{"compound": "cubic MoGe", "space_group": "P213, no. 198", "method": "vdW-DF-cx", "volume of the unit cell (Z = 4) [Å³]": 123.6}
{"compound": "ilmenite sodium niobate", "method": "HSE06+D3", "unit cell volume (hexagonal axes, Z = 6) [Å³]": 369.9}
{"compound": "orthorhombic ZrIrGe", "space_group": "Pnma, no. 62", "method": "hybrid DFT (HSE06)", "cell volume V (12 atoms) [Å³]": 199.5}
{"compound": "tetragonal Bi2O2Te (bismuth oxytelluride)", "space_group": "I4/mmm, no. 139", "method": "DFT-PBEsol", "unit cell volume [Å³]": 198.9, "number of formula units Z": 2, "volume per atom [Å³]": 19.89}
{"compound": "cubic LaNi13", "space_group": "Fm-3c, no. 226", "method": "r2SCAN+rVV10", "volume of the conventional unit cell (112 atoms) [Å³]": 1378, "volume per atom [Å³]": 12.30}
{"compound": "rhombohedral CaAl2As2", "space_group": "R-3m, no. 166", "method": "DFT (r2SCAN)", "unit-cell volume (hexagonal axes, 15 atoms) [Å³]": 349.4}
{"compound": "cubic Li2CuAs", "space_group": "F-43m, no. 216", "method": "PET-OMat-S (machine-learned potential)", "unit cell volume (Z = 4) [Å³]": 213.3}
{"compound": "CaTl3", "space_group": "Pm-3m", "method": "DFT (r2SCAN)", "conventional cell volume [Å³]": 112.1, "number of atoms in the cell": 4}
{"compound": "monoclinic La3GeSeS", "space_group": "C2, no. 5", "method": "DFT-PBEsol", "unit cell volume [Å³]": 326.3, "number of atoms in the cell": 12}
{"compound": "hexagonal TiAuAl", "space_group": "P63/mmc, no. 194", "method": "DFT (r2SCAN)", "unit cell volume (6 atoms) [Å³]": 98.70}
{"compound": "coloradoite (mercury telluride)", "method": "PET-OMat-S (machine-learned potential)", "volume of the unit cell (Z = 4) [Å³]": 296.6}
{"compound": "monoclinic TaNi3", "method": "r2SCAN+D3", "cell volume V [Å³]": 189.3, "number of atoms in the cell": 16}
{"compound": "trigonal InGa3PAs3", "space_group": "P3m1, no. 156", "method": "GFN1-xTB (tight binding)", "unit cell volume [Å³]": 191.2, "number of formula units Z": 1}
{"compound": "hexagonal Sc2B", "space_group": "P63/mmc, no. 194", "method": "DFT (r2SCAN)", "cell volume (12 atoms) [Å³]": 207.4}
{"compound": "monoclinic Mg3Zn3S2Te4", "space_group": "Cm, no. 8", "method": "DFT-PBEsol", "cell volume V [Å³]": 646.9, "number of atoms in the cell": 24}
{"compound": "Pb4Sn2Bi2O13", "space_group": "Imm2", "method": "optB88-vdW", "volume of the unit cell [Å³]": 674.5, "number of atoms in the cell": 42}
{"compound": "tetragonal HfTaN", "space_group": "P4/nmm, no. 129", "method": "DFT (r2SCAN)", "unit-cell volume [Å³]": 84.24, "number of formula units Z": 2}
{"compound": "hexagonal LuNiP", "space_group": "P-6m2, no. 187", "method": "DFT-PBE", "conventional cell volume [Å³]": 48.72, "number of formula units Z": 1}
{"compound": "hexagonal MgSc2N", "space_group": "P63/mmc, no. 194", "method": "MACE-MPA-0 (machine-learned potential)", "volume of the conventional unit cell [Å³]": 144.0, "number of atoms in the cell": 8}
{"compound": "rhombohedral K2BaW2O8", "space_group": "R-3m, no. 166", "method": "r2SCAN-L", "volume of the unit cell (hexagonal axes) [Å³]": 674.3, "number of atoms in the cell": 39}
{"compound": "NiAs-type IrSn", "method": "hybrid DFT (HSE06)", "volume of the unit cell (4 atoms) [Å³]": 77.05, "volume per atom [Å³]": 19.26}
{"compound": "tetragonal Cs2MoOF5", "space_group": "I4mm, no. 107", "method": "DFT-PBEsol", "unit-cell volume (Z = 2) [Å³]": 372.3}
{"compound": "cubic Fe3AlSi", "space_group": "Pm-3m, no. 221", "method": "PET-OMat-S (machine-learned potential)", "unit cell volume (5 atoms) [Å³]": 71.75, "volume per atom [Å³]": 14.35}
{"compound": "orthorhombic WMoGeSi3", "space_group": "Amm2, no. 38", "method": "PET-OMat-S (machine-learned potential)", "volume of the conventional unit cell [Å³]": 168.4, "number of formula units Z": 2}